DFT results

compound	space group	theory	stabilisation energy of the self-trapped hole relative to the delocalised hole [eV]	STH level depth [eV]
Be1 O4 W1	I4̄, No. 82	r2SCAN+rVV10	0.46	1.21